Simulation summary

- AlTiRu (space group I4mm): SevenNet-l3i5 (machine-learned potential) lowest optical phonon at the zone centre (negative if imaginary) 103.7 cm⁻¹
- CuAl2-type NiTa2, +3% biaxial strain in the (001) plane: HSE06 lowest optical phonon at the zone centre (negative if imaginary) 49.65 cm⁻¹
- Cd2SeTe (space group I-42d): r2SCAN lowest optical phonon at the zone centre (negative if imaginary) 38.51 cm⁻¹, mean lattice thermal conductivity at 300 K 4.736 W/(m K), lattice thermal conductivity across the c axis at 300 K 4.657 W/(m K), lattice thermal conductivity along the c axis at 300 K 4.893 W/(m K), mean lattice thermal conductivity at 300 K with a single isotope of each element 4.784 W/(m K)
- RhRb3H6 (space group Fm-3m), -0.8% uniaxial strain along [110]: PBEsol lowest optical phonon at the zone centre (negative if imaginary) 76.40 cm⁻¹, mean electronic relative permittivity 3.563, long-wavelength refractive index (mean over directions) 1.888
- Pt2Zr2GeSi (space group R3m): SevenNet-0 (machine-learned potential) lowest optical phonon at the zone centre (negative if imaginary) 45.72 cm⁻¹
- Cu2Ir2Ru3 (space group R-3m): MACE-MPA-0 (machine-learned potential) lowest optical phonon at the zone centre (negative if imaginary) 42.12 cm⁻¹
- AgCuGa2O4 (space group P-6m2), at 4.5 GPa: MACE-MPA-0 (machine-learned potential) lowest optical phonon at the zone centre (negative if imaginary) 46.18 cm⁻¹
- Au2Y3Ge (space group P4/mmm): PET-MAD-S 1.6 (machine-learned potential) lowest optical phonon at the zone centre (negative if imaginary) 42.89 cm⁻¹
- ScZr2HgN (space group P4/mmm): LDA lowest optical phonon at the zone centre (negative if imaginary) 104.5 cm⁻¹
- AlYPAs (space group Cc): PBEsol lowest optical phonon at the zone centre (negative if imaginary) 82.92 cm⁻¹
- Al6Ni5 (space group Immm): PBEsol lowest optical phonon at the zone centre (negative if imaginary) 139.0 cm⁻¹
- SnGe5S2Te4 (space group Cm): r2SCAN lowest optical phonon at the zone centre (negative if imaginary) 21.18 cm⁻¹
- bromine(I) chloride (BrCl) (space group Cmcm): rVV10 (remark: doubtful: it relaxed to a cell whose proportions differ from the given one's by over 8%) lowest optical phonon at the zone centre (negative if imaginary) 46.44 cm⁻¹
- V3Se2 (space group I4/mmm), on the lattice of V3Te2: rVV10 lowest optical phonon at the zone centre (negative if imaginary) 37.08 cm⁻¹
- PdAgC2 (space group R-3m): HSE06 lowest optical phonon at the zone centre (negative if imaginary) 65.13 cm⁻¹
- NiGe (space group P4/nmm), -4.5% biaxial strain in the (110) plane, other dimensions held: PET-MAD-S 1.6 (machine-learned potential) lowest optical phonon at the zone centre (negative if imaginary) 112.7 cm⁻¹
- Al3Co4Ge (space group P4/mmm), -1% biaxial strain in the (001) plane: PBEsol lowest optical phonon at the zone centre (negative if imaginary) 108.6 cm⁻¹
- Cu4AuZr (space group P6/mmm): SevenNet-l3i5 (machine-learned potential) lowest optical phonon at the zone centre (negative if imaginary) 68.32 cm⁻¹
- Ru3Co (space group C2/m): MACE-MPA-0 (machine-learned potential) lowest optical phonon at the zone centre (negative if imaginary) 94.98 cm⁻¹
- Pt2S2SeTe (space group P3m1): rVV10 lowest optical phonon at the zone centre (negative if imaginary) 32.18 cm⁻¹
- Freon 13 (CClF3) (space group Cmc2_1), at 6 GPa: BLYP+D3(BJ) lowest optical phonon at the zone centre (negative if imaginary) 54.24 cm⁻¹
- Ca2SrBaP2O (space group I4mm): HISS lowest optical phonon at the zone centre (negative if imaginary) 84.54 cm⁻¹
- O (space group C2/m): BEEF-vdW lowest optical phonon at the zone centre (negative if imaginary) 31.02 cm⁻¹
- Y6BiO12 (space group R-3), -4.5% biaxial strain in the (11-20) plane: MACE-MPA-0 (machine-learned potential) lowest optical phonon at the zone centre (negative if imaginary) 98.68 cm⁻¹